## BePb3S3Se [R3m]
PBEsol results
conventional cell volume (hexagonal axes, Z = 3): 540.9 Å³
volume per atom: 22.54 Å³

## rock-salt potassium chloride [Fm-3m]
PBE results
conventional cell volume: 259.4 Å³
number of atoms in the cell: 8
volume per atom: 32.43 Å³

## Ga2AlN2P [Imm2]
SCAN+rVV10 results
conventional cell volume: 163.7 Å³
number of atoms in the cell: 12

## Mg3InN [Pm-3m]
r2SCAN results
conventional cell volume (5 atoms): 82.85 Å³

## LaInO3 (lanthanum indate) [R-3c]
r2SCAN results
conventional cell volume (hexagonal axes, Z = 6): 422.3 Å³

## tetradymite-type Sb2Te2Se
r2SCAN+D4 results
conventional cell volume (hexagonal axes, 15 atoms): 469.5 Å³
volume per atom: 31.30 Å³

## TaNi2Si2 [I4/mmm]
mBEEF results
conventional cell volume (10 atoms): 124.1 Å³
volume per atom: 12.41 Å³

## Li3Sr2Al [P63/mmc]
PBE results
conventional cell volume (12 atoms): 336.6 Å³
volume per atom: 28.05 Å³

## Cs2FeCdC6N6 [Fm-3m]
MACE-MPA-0 (machine-learned potential) results
conventional cell volume: 1255 Å³
number of atoms in the cell: 64

## half-Heusler hafnium nickel tin [F-43m]
PW91 results
conventional cell volume: 228.6 Å³
number of formula units Z: 4

## LaPt5 [P6/mmm]
PET-OMat-S (machine-learned potential) results
conventional cell volume: 113.8 Å³
number of formula units Z: 1
volume per atom: 18.97 Å³

## hcp magnesium
PBE results
conventional cell volume: 45.89 Å³
number of atoms in the cell: 2

## Ti5Cu4As4 [I4/m]
r2SCAN results
conventional cell volume (26 atoms): 375.4 Å³

## orthorhombic silver indium sulfide
r2SCAN results
conventional cell volume (16 atoms): 394.4 Å³

## Ta7Nb8TlC16 [P-1]
r2SCAN results
conventional cell volume (Z = 1): 365.1 Å³

## Ti3Pd4Si4 [Immm]
PBEsol results
conventional cell volume (22 atoms): 324.4 Å³